## rhombohedral Ga2ZnCu4Ca (No. 166)
DFT (r2SCAN) results
unit cell volume (hexagonal axes, Z = 3): 378.0 Å³

## HfSH2 (I4mm)
DFT-PBEsol results
unit cell volume (Z = 2): 90.54 Å³

## orthorhombic AlGa2Sb2As (No. 44)
DFT-PBEsol results
unit cell volume (12 atoms): 318.7 Å³

## rock salt zirconium carbide (No. 225)
mBEEF results
volume of the unit cell: 103.5 Å³
number of atoms in the cell: 8
volume per atom: 12.94 Å³

## trigonal sulfur (No. 152)
PBE+D3 results
unit cell volume (3 atoms): 77.58 Å³

## rhombohedral Ti13K12Te26 (No. 148)
DFT-PBEsol results
volume of the unit cell (hexagonal axes, Z = 3): 4431 Å³

## rock-salt AlP (Fm-3m)
PET-OMat-S (machine-learned potential) results
cell volume V (Z = 4): 129.7 Å³

## tetragonal AlGa2P2As (No. 119)
r2SCAN+D3(BJ) results
cell volume (12 atoms): 252.5 Å³

## cubic GeNiSi (No. 216)
PET-OMat-S (machine-learned potential) results
volume of the conventional unit cell (Z = 4): 174.1 Å³
volume per atom: 14.51 Å³

## monoclinic Al6Cu2IrCo5 (No. 6)
DFT-PBEsol results
volume of the conventional unit cell: 176.8 Å³
number of formula units Z: 1

## rhombohedral NiCo3Ta2Si6 (No. 160)
DFT-PBEsol results
volume of the unit cell (hexagonal axes): 494.1 Å³
number of atoms in the cell: 36

## cassiterite (tin dioxide)
DFT (r2SCAN) results
volume of the conventional unit cell (Z = 2): 72.87 Å³
volume per atom: 12.15 Å³

## triclinic K3AgMg4(AsO4)2(PO4)2·4H2O (No. 1)
hybrid DFT (HSE06) results
volume of the unit cell (Z = 1): 458.8 Å³

## trigonal AgLaCaF6 (No. 143)
DFT (r2SCAN) results
conventional cell volume: 123.7 Å³
number of formula units Z: 1
volume per atom: 13.74 Å³

## rhombohedral ZnSc2GeO6 (No. 146)
rigid-ion Morse (force field) results
conventional cell volume (hexagonal axes): 322.6 Å³
number of formula units Z: 3

## AlB2-type titanium diboride
DFT-PBE results
unit cell volume (3 atoms): 25.70 Å³